Computed values

r2SCAN+U predicts that Mn3O4(OH)4 (space group R3m) has a volume of the unit cell (hexagonal axes) of 399.1 Å³ and a number of formula units Z of 3.
PBEsol+D3 predicts that cubic PbMg3F8 (space group Pm-3m) has a volume of the unit cell of 142.8 Å³ and a number of atoms in the cell of 12.
PET-OMAD-S (machine-learned potential) predicts that rock-salt RbBr (space group Fm-3m) has a volume of the unit cell (Z = 4) of 320.7 Å³.
PBEsol predicts that rhombohedral Sn3Au3In (space group R-3) has a volume of the unit cell (hexagonal axes) of 1020 Å³, a number of atoms in the cell of 42 and a volume per atom of 24.29 Å³.
r2SCAN+D4 gives trigonal BaHOBr (space group P3m1) a volume of the unit cell (Z = 1) of 86.77 Å³ and a volume per atom of 21.69 Å³.
r2SCAN+rVV10 gives monoclinic CoSiTe4 (space group P2/m) a volume of the unit cell of 147.1 Å³ and a number of formula units Z of 1.
SevenNet-l3i5 (machine-learned potential) predicts that monoclinic SrSbO3 (space group C2/m) has a volume of the unit cell (20 atoms) of 295.6 Å³.
PET-OMat-S (machine-learned potential) predicts that orthorhombic ScMgCaGe2 (space group Cmmm) has a volume of the unit cell of 433.0 Å³ and a number of formula units Z of 4.
r2SCAN predicts that monoclinic Si3Ge3N8 (space group C2) has a volume of the unit cell of 291.0 Å³ and a number of atoms in the cell of 28.
r2SCAN+U+rVV10 predicts that Fe2HCl6 (space group P-1) has a volume of the unit cell (Z = 2) of 435.4 Å³.
PBE gives Y4As3F3 (space group P2/m) a volume of the unit cell (10 atoms) of 235.4 Å³.
r2SCAN+rVV10 gives rhombohedral InPbSeI (space group R3m) a volume of the unit cell (hexagonal axes, 12 atoms) of 409.0 Å³ and a volume per atom of 34.08 Å³.
r2SCAN+rVV10 predicts that orthorhombic CdKCs2Cl5 (space group Ima2) has a volume of the unit cell (36 atoms) of 1227 Å³ and a volume per atom of 34.09 Å³.
PET-OMat-S (machine-learned potential) gives tetragonal AuPN2 (space group I-42d) a volume of the unit cell (Z = 4) of 183.6 Å³.
SevenNet-l3i5 (machine-learned potential) gives monoclinic ScNaAs2O7 (space group C2) a volume of the unit cell (Z = 2) of 300.3 Å³.
MACE-MPA-0 (machine-learned potential) gives rhombohedral Hf2Cr2C3 (space group R3m) a volume of the unit cell (hexagonal axes, Z = 3) of 238.5 Å³ and a volume per atom of 11.36 Å³.
HSE06 gives monoclinic AlGeO3 (space group C2/m) a volume of the unit cell (20 atoms) of 211.6 Å³.
r2SCAN+rVV10 gives tetragonal RuMnTc3V3 (space group P4mm) a volume of the unit cell (Z = 1) of 108.0 Å³.
r2SCAN predicts that cubic GaNi3 (space group Pm-3m) has a volume of the unit cell of 44.33 Å³, a number of atoms in the cell of 4 and a volume per atom of 11.08 Å³.
LDA predicts that orthorhombic IrMnSi (space group Pnma) has a volume of the unit cell of 156.8 Å³ and a number of formula units Z of 4.
r2SCAN+rVV10 predicts that Mg4Rh2CuAgSb4 (space group Pc) has a volume of the unit cell of 487.4 Å³, a number of formula units Z of 2 and a volume per atom of 20.31 Å³.
r2SCAN+rVV10 gives tetragonal TiK2OF4 (space group P4mm) a volume of the unit cell of 130.2 Å³ and a number of formula units Z of 1.
r2SCAN gives tetragonal La4SbS7 (space group P-4m2) a volume of the unit cell of 285.8 Å³ and a number of atoms in the cell of 12.
r2SCAN predicts that monoclinic Sn6SiGe3 (space group Pm) has a volume of the unit cell of 596.1 Å³ and a number of formula units Z of 2.
r2SCAN predicts that hexagonal Nb5TaN6 (space group P-62m) has a volume of the unit cell (12 atoms) of 127.9 Å³ and a volume per atom of 10.66 Å³.
r2SCAN+rVV10 gives Li12MgTa4O17 (space group I4/m) a volume of the unit cell (Z = 2) of 607.9 Å³.
r2SCAN gives monoclinic Ga2SrAs2 (space group P2/m) a volume of the unit cell (Z = 4) of 487.6 Å³.
CHGNet 0.3.0 (machine-learned potential) predicts that orthorhombic MoNbGe2Si2 (space group F222) has a volume of the unit cell (24 atoms) of 361.3 Å³ and a volume per atom of 15.05 Å³.
r2SCAN+U gives monoclinic TcVRbO5 (space group C2/c) a volume of the unit cell (Z = 4) of 457.6 Å³ and a volume per atom of 14.30 Å³.
PBEsol gives tetragonal CuY3 (space group P4/mmm) a volume of the unit cell of 102.7 Å³, a number of formula units Z of 1 and a volume per atom of 25.67 Å³.
r2SCAN+rVV10 gives monoclinic Zn2LaSr2As4 (space group C2/m) a volume of the unit cell of 443.2 Å³ and a number of formula units Z of 2.
BEEF-vdW predicts that Zr3Ir (space group Pm-3n) has a volume of the unit cell of 160.0 Å³ and a number of formula units Z of 2.